{"formula": "Cl2 Ra1", "sg": "Fm3̄m, No. 225", "xc": "r²SCAN+rVV10", "first-neighbor distance r(Ra–Cl) [Å]": 3.24}
{"formula": "Cu1 Na1 S3 Zr1", "sg": "Cmcm, No. 63", "xc": "DFT-r2SCAN", "first-neighbor distance r(Cu–S) [Å]": 2.27, "first-neighbor distance r(Zr–S) [Å]": 2.58, "first-neighbor distance r(Na–S) [Å]": 2.91}
{"formula": "Fe1 Pt3 V2", "sg": "Cmmm, No. 65", "xc": "DFT-r2SCAN", "first-neighbor distance r(V–Pt) [Å]": 2.70, "first-neighbor distance r(Fe–Pt) [Å]": 2.71}
{"formula": "O6 Ru1 Sb1 Sr2", "sg": "P2₁/c, No. 14", "xc": "DFT-r2SCAN", "first-neighbor distance r(Sb–O) [Å]": 1.98, "first-neighbor distance r(Ru–O) [Å]": 2.05, "first-neighbor distance r(Sr–O) [Å]": 2.49}
{"formula": "Dy1 In1 Ir1", "sg": "P6̄2m, No. 189", "xc": "DFT-r2SCAN", "first-neighbor distance r(Ir–In) [Å]": 2.74, "first-neighbor distance r(Dy–Ir) [Å]": 3.00}
{"formula": "Al1 Mo14 Nb1", "sg": "Cmmm, No. 65", "xc": "DFT-r2SCAN", "smallest molybdenum–molybdenum separation d_min [Å]": 2.69, "first-neighbor distance r(Mo–Al) [Å]": 2.73, "first-neighbor distance r(Nb–Mo) [Å]": 2.73}
{"formula": "Al3 Ge1 Pt4 Sr2", "sg": "P4̄m2, No. 115", "xc": "DFT-r2SCAN", "first-neighbor distance r(Pt–Al) [Å]": 2.52, "first-neighbor distance r(Pt–Ge) [Å]": 2.55, "first-neighbor distance r(Sr–Pt) [Å]": 3.32}
{"formula": "D03 Fe₃Ga", "xc": "DFT-r2SCAN", "smallest iron–iron separation d_min [Å]": 2.51, "first-neighbor distance r(Fe–Ga) [Å]": 2.51}
{"formula": "Co2 Si7 U3", "sg": "Cmmm, No. 65", "xc": "DFT-r2SCAN", "first-neighbor distance r(Co–Si) [Å]": 2.24, "first-neighbor distance r(U–Si) [Å]": 2.82}
{"formula": "LiTl2SbSe4", "sg": "I-4", "xc": "r²SCAN+rVV10", "first-neighbor distance r(Sb–Se) [Å]": 2.50, "first-neighbor distance r(Li–Se) [Å]": 2.51, "first-neighbor distance r(Tl–Se) [Å]": 3.20}
{"formula": "Te4 Tl5 Y1", "sg": "C2/m, No. 12", "xc": "r²SCAN+rVV10", "first-neighbor distance r(Y–Te) [Å]": 3.06, "first-neighbor distance r(Tl–Te) [Å]": 3.17, "smallest thallium–thallium separation d_min [Å]": 3.43}
{"formula": "Ir1 Mn1 Pt1 Rh1", "sg": "Pmmm, No. 47", "xc": "DFT-r2SCAN", "first-neighbor distance r(Mn–Ir) [Å]": 2.71, "first-neighbor distance r(Rh–Pt) [Å]": 2.71}
{"formula": "CsBaSiO3(OH)", "sg": "P21", "xc": "DFT-r2SCAN", "first-neighbor distance r(H–O) [Å]": 1.01, "first-neighbor distance r(Si–O) [Å]": 1.62, "first-neighbor distance r(Ba–O) [Å]": 2.52, "first-neighbor distance r(Cs–O) [Å]": 3.05}
{"formula": "Ag6In2Sn", "sg": "P-1", "xc": "DFT-r2SCAN", "first-neighbor distance r(Ag–In) [Å]": 2.92, "smallest silver–silver separation d_min [Å]": 2.93, "first-neighbor distance r(Ag–Sn) [Å]": 2.96}
{"formula": "Au1 Pd4 Zn3", "sg": "P4/mmm, No. 123", "xc": "DFT-r2SCAN", "first-neighbor distance r(Pd–Zn) [Å]": 2.61, "first-neighbor distance r(Pd–Au) [Å]": 2.77}
{"formula": "Ca1 Mn1 Os1 P2", "sg": "I4̄m2, No. 119", "xc": "DFT-r2SCAN", "first-neighbor distance r(Mn–P) [Å]": 2.36, "first-neighbor distance r(Os–P) [Å]": 2.36, "first-neighbor distance r(Ca–P) [Å]": 3.06}